{"compound": "Co4GaAl2Sn", "space_group": "Pmmm", "method": "r2SCAN+rVV10", "cell volume (8 atoms) [Å³]": 98.37}
{"compound": "Gd2Pd4InSn", "space_group": "P4/mmm", "method": "PBE", "cell volume (Z = 1) [Å³]": 160.6}
{"compound": "bcc wolfram", "method": "r2SCAN", "cell volume (2 atoms) [Å³]": 31.93, "volume per atom [Å³]": 15.96}
{"compound": "MnPd2F6", "space_group": "P42/mnm", "method": "r2SCAN", "cell volume (Z = 2) [Å³]": 244.8}
{"compound": "NdP3O9·3H2O", "space_group": "P-6", "method": "r2SCAN", "cell volume [Å³]": 234.3, "number of formula units Z": 1}
{"compound": "In3Al2As3Sb2", "space_group": "R3m", "method": "r2SCAN", "cell volume (hexagonal axes) [Å³]": 864.0, "number of formula units Z": 3, "volume per atom [Å³]": 28.80}
{"compound": "HfGeW2Si2", "space_group": "Amm2", "method": "PBEsol", "cell volume [Å³]": 183.1, "number of atoms in the cell": 12}
{"compound": "In2Ga3As3Bi2", "space_group": "R3m", "method": "PBE+D3(BJ)", "cell volume (hexagonal axes, Z = 3) [Å³]": 867.9, "volume per atom [Å³]": 28.93}
{"compound": "InGaPSb", "space_group": "R3m", "method": "PBEsol", "cell volume (hexagonal axes) [Å³]": 648.5, "number of formula units Z": 6, "volume per atom [Å³]": 27.02}
{"compound": "V4Mn3", "space_group": "R-3m", "method": "MACE-MPA-0 (machine-learned potential)", "cell volume (hexagonal axes, 21 atoms) [Å³]": 255.4}
{"compound": "LaIr2Ga2", "space_group": "I4/mmm", "method": "r2SCAN", "cell volume (10 atoms) [Å³]": 188.3}
{"compound": "GaSb3Se3Te3", "space_group": "Cm", "method": "PBE+D3(BJ)", "cell volume (20 atoms) [Å³]": 595.3}
{"compound": "zinc monoselenide", "space_group": "Cm", "method": "PET-MAD-S 1.6 (machine-learned potential)", "cell volume [Å³]": 273.2, "number of atoms in the cell": 12, "volume per atom [Å³]": 22.77}
{"compound": "Y8O10(O2)F2", "space_group": "P-1", "method": "r2SCAN", "cell volume [Å³]": 616.0, "number of atoms in the cell": 44}
{"compound": "LaPtCuSn2", "space_group": "P21/m", "method": "r2SCAN", "cell volume [Å³]": 221.5, "number of atoms in the cell": 10, "volume per atom [Å³]": 22.15}
{"compound": "CrNi14Ge", "space_group": "P4/mmm", "method": "r2SCAN", "cell volume [Å³]": 173.1, "number of atoms in the cell": 16, "volume per atom [Å³]": 10.82}
{"compound": "Ga24TiSi7C8N24", "space_group": "Cm", "method": "r2SCANh", "cell volume [Å³]": 1416, "number of atoms in the cell": 128}
{"compound": "MgSn2P2", "space_group": "Cmc21", "method": "PBEsol", "cell volume (Z = 4) [Å³]": 477.1}
{"compound": "monoclinic lanthanum dititanate", "method": "HSE06+D3", "cell volume [Å³]": 539.9, "number of formula units Z": 4}
{"compound": "scheelite-type potassium tetraoxorhenate(VII)", "method": "HSE06", "cell volume [Å³]": 427.2, "number of formula units Z": 4}
{"compound": "CdHfCl6", "space_group": "P-31c", "method": "r2SCAN+rVV10", "cell volume [Å³]": 423.7, "number of atoms in the cell": 16, "volume per atom [Å³]": 26.48}
{"compound": "NaAlSiS4", "space_group": "I-4", "method": "PBEsol", "cell volume (14 atoms) [Å³]": 325.4, "volume per atom [Å³]": 23.24}
{"compound": "BaZn2", "space_group": "C2/m", "method": "r2SCAN", "cell volume [Å³]": 319.8, "number of formula units Z": 4}
{"compound": "TiMo2Si3Ge3", "space_group": "C2", "method": "r2SCAN", "cell volume (Z = 2) [Å³]": 258.7}
{"compound": "InGa3N4", "space_group": "P-43m", "method": "GFN1-xTB (tight binding)", "cell volume [Å³]": 110.5, "number of formula units Z": 1}
{"compound": "LiBeBi", "space_group": "P63/mmc", "method": "r2SCAN+D3(BJ)", "cell volume (6 atoms) [Å³]": 123.6}
{"compound": "Mg2CdZnSe4", "space_group": "P-42m", "method": "PBEsol", "cell volume (8 atoms) [Å³]": 205.5}
{"compound": "LaBiPdS5", "space_group": "P21/c", "method": "r2SCAN+rVV10", "cell volume [Å³]": 703.0, "number of atoms in the cell": 32}
{"compound": "LaAg3Al2", "space_group": "P6/mmm", "method": "r2SCAN", "cell volume [Å³]": 121.7, "number of atoms in the cell": 6}
{"compound": "Cu4In3AlO8", "space_group": "P2/m", "method": "r2SCAN", "cell volume [Å³]": 204.2, "number of formula units Z": 1}
{"compound": "LaCCl", "space_group": "C2/m", "method": "r2SCAN", "cell volume [Å³]": 288.6, "number of formula units Z": 4}
{"compound": "La3Pd3Ge", "space_group": "Imm2", "method": "SevenNet-l3i5 (machine-learned potential)", "cell volume [Å³]": 352.1, "number of atoms in the cell": 14}